Calculated properties

Formula  Space group  Method  Result  measured
BaAu6Ge  R-3m  r2SCAN  shear modulus G 15.2 GPa; elastic modulus 43.0 GPa; Poisson's ratio 0.42; volumetric mass density 12.7 g/cm³; bulk modulus of elasticity 84.9 GPa; Ranganathan–Ostoja-Starzewski anisotropy index 2.9  -
CaZnAs  C2/m  r2SCAN  shear modulus G 28.9 GPa; elastic modulus 73.9 GPa; Poisson's ratio 0.28; volumetric mass density 4.41 g/cm³; bulk modulus of elasticity 55.3 GPa; Ranganathan–Ostoja-Starzewski anisotropy index 1.1  -
UCoGe  Pnma  r2SCAN  shear modulus G 52.1 GPa; elastic modulus 134 GPa; Poisson's ratio 0.29; volumetric mass density 11.6 g/cm³; bulk modulus of elasticity 103 GPa; Ranganathan–Ostoja-Starzewski anisotropy index 0.24  -
HfNb4Mo5  P4/mmm  r2SCAN  shear modulus G 61.3 GPa; elastic modulus 167 GPa; Poisson's ratio 0.37; volumetric mass density 10.1 g/cm³; bulk modulus of elasticity 209 GPa; Ranganathan–Ostoja-Starzewski anisotropy index 0.95  -
Cu2MnZrS4  I-42m  r2SCAN  shear modulus G 16.8 GPa; elastic modulus 46.8 GPa; Poisson's ratio 0.39; volumetric mass density 4.10 g/cm³; bulk modulus of elasticity 73.6 GPa; Ranganathan–Ostoja-Starzewski anisotropy index 0.66  -
RuIn3  P4_2/mnm  r2SCAN  shear modulus G 53.6 GPa; elastic modulus 135 GPa; Poisson's ratio 0.26; volumetric mass density 8.22 g/cm³; bulk modulus of elasticity 93.5 GPa; Ranganathan–Ostoja-Starzewski anisotropy index 0.42  -
ZrMn2Ga4  I4/mmm  r2SCAN  shear modulus G 66.6 GPa; elastic modulus 163 GPa; Poisson's ratio 0.22; volumetric mass density 7.34 g/cm³; bulk modulus of elasticity 96.8 GPa; Ranganathan–Ostoja-Starzewski anisotropy index 0.39  -
HfSiOTe3  Cmmm  r2SCAN  shear modulus G 26 GPa; elastic modulus 66 GPa  -
Heusler Co2TiSn  -  r2SCAN  shear modulus G 91.7 GPa; elastic modulus 234 GPa; Poisson's ratio 0.27; volumetric mass density 8.50 g/cm³; bulk modulus of elasticity 172 GPa; Ranganathan–Ostoja-Starzewski anisotropy index 0.39  density 8.49 g/cm³ (AlCu2Mn type, X-ray density)
V5Ge3B  P6_3/mcm  r2SCAN  shear modulus G 128 GPa; elastic modulus 292 GPa; Poisson's ratio 0.14; volumetric mass density 7.01 g/cm³; bulk modulus of elasticity 137 GPa; Ranganathan–Ostoja-Starzewski anisotropy index 0.04  -
Sc3PtGa3Ge2  P-62m  r2SCAN  shear modulus G 44.1 GPa; elastic modulus 116 GPa; Poisson's ratio 0.32; volumetric mass density 7.24 g/cm³; bulk modulus of elasticity 106 GPa; Ranganathan–Ostoja-Starzewski anisotropy index 1.8  -
CsRb5Br6  C2/m  r2SCAN+rVV10  shear modulus G 7.0 GPa; elastic modulus 18.3 GPa; Poisson's ratio 0.30; volumetric mass density 3.49 g/cm³; bulk modulus of elasticity 15.3 GPa; Ranganathan–Ostoja-Starzewski anisotropy index 4.3  -